Calculated properties

InGaN2 (space group No. 122) was studied in r2SCAN meta-GGA, where its volume of the unit cell equals 214.1 Å³, its number of formula units Z equals 4 and its volume per atom equals 13.38 Å³.